{"formula": "La2Hf2O7", "sg": "P21", "xc": "HSE06", "unit-cell volume [Å³]": 627.4, "number of formula units Z": 4, "volume per atom [Å³]": 14.26}
{"formula": "InGa₃As₄", "sg": "P-4m2, #115", "xc": "SCAN", "volume of the conventional unit cell [Å³]": 192.3, "number of atoms in the cell": 8}
{"formula": "In₃PAsSb", "sg": "C222, #21", "xc": "PBEsol", "unit cell volume (24 atoms) [Å³]": 701.4}
{"formula": "Bi2OTe2", "sg": "P4/nmm", "xc": "r²SCAN+D3(BJ)", "unit cell volume (10 atoms) [Å³]": 280.5}
{"formula": "Sr3Cr2WO9", "sg": "P63/mmc", "xc": "PBE+U", "conventional cell volume (Z = 2) [Å³]": 387.3}
{"formula": "Cs₂CdF₂Cl₂", "sg": "P4/mmm, #123", "xc": "PET-MAD-S 1.6+D3(BJ) (machine-learned potential)", "unit cell volume (Z = 1) [Å³]": 192.5}
{"formula": "Ag2BaGeCl6", "sg": "R3", "xc": "PBEsol", "volume of the conventional unit cell (hexagonal axes) [Å³]": 790.8, "number of formula units Z": 3}
{"formula": "LaCsSeTe", "sg": "R3m, #160", "xc": "HSE06", "conventional cell volume (hexagonal axes, 12 atoms) [Å³]": 477.6}